According to r2SCAN meta-GGA, FeCrSb<sub>4</sub> (P2/m) has a computed band gap in the presence of spin-orbit coupling of 0.00 eV. At the HSE06+SOC level, HfTi2Pd4As4 (Pm) shows an undoped Seebeck coefficient along the third-best conducting direction at 300 K of -12 uV/K, an undoped Seebeck coefficient along the third-best conducting direction at 600 K of -19 uV/K and an undoped Seebeck coefficient along the third-best conducting direction at 900 K of -23 uV/K. At the r2SCAN+rVV10 level, ThAg<sub>2</sub>Ba<sub>2</sub>Se<sub>5</sub> (C2/m) shows a vibrational free energy at 50 K of 19 meV/atom, a vibrational free energy at 100 K of 11 meV/atom, a vibrational free energy at 200 K of -18 meV/atom, a vibrational free energy at 298 K of -59 meV/atom, a vibrational free energy at 600 K of -228 meV/atom and a vibrational free energy at 1000 K of -513 meV/atom. At the r2SCAN+rVV10 level, SnKSe<sub>3</sub> (P-1) shows an occupied Se 4p band center relative to the valence band maximum of -2.13 eV. At the DFT (PBEsol) level, CoPSiO (Pmc2<sub>1</sub>) shows a formation enthalpy of -0.82 eV atom⁻¹. According to HSE06 hybrid DFT, the nickel 2p3/2 core state in WNiO<sub>4</sub> (P2/c) has a binding energy E<sub>B</sub> (E<sub>VBM</sub> = 0) of 851.27 eV. According to r2SCAN meta-GGA, the (100) facet of InZnNO (Pca2<sub>1</sub>) (11.7 Å slab) has an E<sub>surf</sub> of 1.24 J m⁻². According to r2SCAN+DMFT at 600 K with a fixed double counting, paramagnetic, MnTi<sub>4</sub> (I4/m) (double counting: fixed, bands: r2scan, kelvin: 600) has a band gap of the paramagnetic state from DMFT of 0.0 eV, a ratio of the DMFT effective mass to the band mass of 1.15, a DMFT electronic specific heat coefficient per formula unit of 14.0 mJ/(mol K²), a largest dynamically screened local magnetic moment along a single axis in the paramagnetic phase (DMFT) of 0.12 Bohr magnetons and a largest DMFT instantaneous local moment m<sub>inst</sub> along the spin quantisation axis of 1.70 Bohr magnetons. According to r2SCAN meta-GGA, IrNi<sub>2</sub>Co<sub>7</sub> (C2/m) has a site-projected magnetic moment of Ni of 0.77 Bohr magnetons and a site-projected magnetic moment of Ir of 0.69 Bohr magnetons. At the r2SCAN+rVV10 level, HfC(110) covered by Mo(110) shows a W<sub>sep</sub> of 4.91 J m⁻², an adhesion work (no more than twice the surface energy of the metal) of 4.91 J m⁻², a wetting angle θ of 62.8 degrees and an equilibrium interfacial distance d<sub>0</sub> of 1.78 Å. According to r2SCAN meta-GGA, TiRhSn (Cm) (at 300 K) has a lattice heat conductivity of 8.1 W/(m K), a lattice contribution to thermal conductivity in the isotopically pure limit of 8.3 W/(m K), a lattice thermal conductivity at a crystallite size of 100 nm of 4.8 W/(m K), a thermal diffusivity due to phonons of 3.9 mm²/s, a volumetric specific heat at constant volume of 2.10 MJ/(m³ K) and a heat-capacity-weighted anharmonic phonon linewidth as a percentage of frequency of 0.67. According to r2SCAN meta-GGA, Al<sub>3</sub>RhGd<sub>3</sub>Ge<sub>2</sub> (P-62m) has a magnetization of 1.40 T and an electron spin polarisation at ε<sub>F</sub> of 18 %. According to PBE0, Zr on Hf's site next to interstitial Li in monoclinic HfO2 (P21/c) (remark: some electrons of Zr_Hf–Li_i(0) may be the host's own; some electrons of Zr_Hf–Li_i(-1) may be the host's own) has a (0/-1) CTL above the VBM of 5.77 eV. According to r2SCAN+rVV10, a substitutional N impurity at the O site (site 1 of 3) in beta-Yb<sub>2</sub>Si<sub>2</sub>O<sub>7</sub> (with 14.3% nitrogen) has a density of states N(E) averaged over approximately E<sub>F</sub> ± 0.4 eV of 0.448 states/eV per atom. At the r2SCAN+rVV10 level, Fe<sub>2</sub>C<sub>7</sub>O<sub>7</sub>S<sub>2</sub> (Pnma) shows a formation enthalpy of -0.66 eV atom⁻¹. At the r2SCAN+rVV10 level, a-GeTeSeS (atomic ratio Ge:Te:Se:S = 16:42:29:13) (remark: a learned potential made the glass; this method failed its lab check; its conductivities tend to be low) shows a thermal conductivity at 300 K from Allen-Feldman theory of 0.124 W/(m K) and a thermal diffusivity (300 K) of 0.103 mm²/s. At the r2SCAN with HSE06 band edges level, Se vacancy in ZnBe2Se3 (Cc) (site 4a at 0.14 0.1 0.39) (remark: further charges may be stable) shows a PL band width W(300 K) for electron capture by the +2 state of 0.50 eV. At the AM05 level, InMg<sub>3</sub>Ge<sub>8</sub> (R-3m) shows a formation enthalpy of 0.01 eV atom⁻¹. According to r2SCAN meta-GGA, Ir<sub>3</sub>W (Pmmn) has a L* value of 82, an a* (CIELAB colour) of 0.00, a CIELAB yellow-blue coordinate b* of -1 and a CIELAB chroma of 1. At the r2SCAN meta-GGA level, Sn<sub>2</sub>Mg<sub>2</sub>SrBa (P-3m1) shows a reflectivity (450 nm) of 45 %, a reflectivity (550 nm) of 56 %, a reflectivity (633 nm) of 51 % and a reflectivity (650 nm) of 51 %. According to DFT (PBEsol), the (100) surface of NaBaAgSnSe4 (I-4) (11.1 Å film) has a surface ionization energy of 5.49 eV. According to optPBE-vdW, β-MoGe<sub>2</sub> has a formation enthalpy of -0.06 eV atom⁻¹. At the DFT (PBEsol) level, VNiSc<sub>2</sub>O<sub>6</sub> (R3) (remark: doubtful) shows an atomic volume of 10.4 Å3/atom. At the CAM-B3LYP level, PbB<sub>2</sub>SeS<sub>3</sub> (C2) (remark: doubtful: it includes the strain energy of another functional's geometry) shows a ΔH<sub>mix</sub> relative to PbB<sub>2</sub>Se<sub>4</sub> (I422) and PbB<sub>2</sub>S<sub>4</sub> (I422) of 3.837 meV/atom. At the r2SCAN meta-GGA level, the (11-22) surface of TmNb3O6 (P6322) (remark: may be polar) shows an E<sub>surf</sub> of 1.98 J m⁻². At the r2SCAN meta-GGA level, a dilute Pt solute in perovskite SrIrO3 (Pnma) (remark: it replaces Ir; with a chemical potential of 0.0 eV for the replaced atom) shows an E<sub>sol</sub> relative to the pure solute element of 0.65 eV. At the r2SCAN meta-GGA level, Ti<sub>5</sub>Sb<sub>3</sub> (P6<sub>3</sub>/mcm) shows a magnon bandwidth of 194 meV. According to r2SCAN, of the electrons alone, at long wavelengths, CdAl4As4S (R3m) has a refractive index n of 2.770 and an optical anisotropy Δn of 0.015. At the r2SCAN meta-GGA level, LiCsTeBr<sub>4</sub>Cl<sub>2</sub> (C2) shows an atomic volume of 36.9 Å3/atom. At the r2SCAN+rVV10 level, ScLa<sub>4</sub>Te<sub>5</sub> (I4/mmm) shows an electronic DOS at the Fermi energy of 0.71 per eV per atom. At the DFT (PBEsol) level, Ca<sub>9</sub>Te<sub>2</sub>SeC<sub>9</sub> (P-62m) shows an atomic volume of 19.5 Å3/atom. At the r2SCAN meta-GGA level, tavorite-type LiMgSO<sub>4</sub>F shows an electron effective mass at 25° from [1−10] of 0.54 m_0 and an electron mass transverse to that direction of 0.58 m_0.